| crystal | symmetry | functional | remark | bulk over shear modulus | longitudinal sound speed [km/s] | transverse sound speed [km/s] | mean sound speed [km/s] | Debye temperature [K] | minimum lattice thermal conductivity [W/(m K)] |
|---|---|---|---|---|---|---|---|---|---|
| monoclinic C11H9N3O4 | No. 11 | r2SCAN+rVV10 | - | 2.58 | 4.73 | 2.39 | 2.68 | 380 | 1.2 |
| hexagonal Ti3MnRh2Al3 | No. 189 | DFT (r2SCAN) | metallic, and in good metals electrons carry most of the heat | 2.31 | 6.57 | 3.44 | 3.85 | 469 | 1.3 |
| tetragonal Ca5Si3 | No. 140 | DFT (r2SCAN) | metallic, and in good metals electrons carry most of the heat | 1.37 | 6.23 | 3.79 | 4.19 | 416 | 0.85 |
| orthorhombic Ba5Cd2Sb5F | No. 63 | r2SCAN+rVV10 | - | 1.59 | 3.47 | 2.03 | 2.25 | 207 | 0.40 |